DFT results

Within r²SCAN, Ag2HfO5Si (space group Pna2_1) is found to have a volume of the conventional unit cell (72 atoms) of 959.0 Å³. tetragonal thallium monosulfide (space group I4/mcm) was studied in DFT-LDA, where its conventional cell volume (16 atoms) equals 387.3 Å³. H4N2O3 (space group Cmm2) was studied in optB86b-vdW, where its unit cell volume equals 160.6 Å³, its number of formula units Z equals 2 and its volume per atom equals 8.920 Å³. Within r²SCAN, InIrMgZr (space group F-43m) is found to have a unit cell volume of 287.1 Å³, a number of formula units Z of 4 and a volume per atom of 17.94 Å³. N8Ta5W3 (space group C2/m) was studied in MACE-MPA-0 (machine-learned potential), where its cell volume V equals 338.0 Å³ and its number of atoms in the cell equals 32. Within r²SCAN, DyPdSi (space group Pnma) is found to have a volume of the conventional unit cell of 223.6 Å³ and a number of formula units Z of 4. Within r²SCAN, AsCdP (space group P4_32_12) is found to have a unit-cell volume of 612.2 Å³ and a number of atoms in the cell of 24. SnO2 (space group P42/nmc) was studied in PET-OMat-S+D3(BJ) (machine-learned potential), where its unit-cell volume equals 69.95 Å³ and its number of formula units Z equals 2. Within DFT-LDA, LaAuAs (space group P63/mmc) is found to have a unit cell volume of 135.8 Å³ and a number of formula units Z of 2. Within SevenNet-l3i5+D3(BJ) (machine-learned potential), LaNb2O8Y (space group I-4) is found to have a volume of the unit cell of 320.9 Å³, a number of atoms in the cell of 24 and a volume per atom of 13.37 Å³. Within r²SCAN+D3(BJ), Sc2SiBr2 (space group C2/m) is found to have a volume of the conventional unit cell of 242.6 Å³ and a number of atoms in the cell of 10. PSSe2Zn (space group C2/m) was studied in HSE, where its unit-cell volume equals 495.0 Å³ and its number of formula units Z equals 4. BiInNi (space group F-43m) was studied in DFT-LDA, where its volume of the unit cell (12 atoms) equals 247.2 Å³. CdCsGdSe3 (space group Cmcm) was studied in PBE0, where its cell volume V (24 atoms) equals 788.9 Å³ and its volume per atom equals 32.87 Å³. TbPt2Sn (space group P63/mmc) was studied in r²SCAN, where its cell volume V equals 161.7 Å³, its number of formula units Z equals 2 and its volume per atom equals 20.21 Å³. AlNi2Pd (space group P4/mmm) was studied in HSE12 (remark: doubtful: the cell isn't fully relaxed), where its unit-cell volume (Z = 1) equals 51.14 Å³ and its volume per atom equals 12.79 Å³.